DFT results

fluorite-type AuGa2 by DFT (PBEsol) -> electronic density of states near the Fermi level (within about 0.2 eV) 0.304 states/eV per atom, average electron speed at the Fermi level 11.28 10⁵ m/s, free-carrier plasma energy averaged over all directions 7.622 eV, direction-averaged resistivity scaling figure of merit (ρ0λ) 10.25 10⁻¹⁶ Ω m²
NiAs-type SnCu [P63/mmc] by PBEsol+SOC -> electronic density of states near the Fermi level (within about 0.2 eV) 0.311 states/eV per atom, average electron speed at the Fermi level 11.10 10⁵ m/s
hexagonal NiTe by DFT (PBE) -> electronic density of states near the Fermi level (within about 0.2 eV) 0.683 states/eV per atom, arithmetic mean of the Voigt and Reuss shear moduli 36.72 GPa, E_VRH 98.23 GPa, C11 158.7 GPa, C12 81.29 GPa, C13 71.20 GPa
hexagonal TaN [P63/mmc] by DFT (PBE) -> electronic density of states near the Fermi level (within about 0.2 eV) 0.263 states/eV per atom, energy relative to the WC-type phase 213.3 meV/atom, free-carrier plasma energy averaged over all directions 4.856 eV, Drude ħω_p (ab-plane component) 5.011 eV, Drude plasma energy ħω_p along the c axis 4.529 eV, direction-averaged resistivity scaling figure of merit (ρ0λ) 15.46 10⁻¹⁶ Ω m²